r²SCAN gives the strontium gallium germanide SrGa2Ge2 (Pnma) an abs. cross section per particle volume (small sphere in water, 400–700 nm) of 7.6 μm²/μm³ and an abs. cross section per particle volume (small sphere in water, 700–1350 nm) of 2.5 μm²/μm³.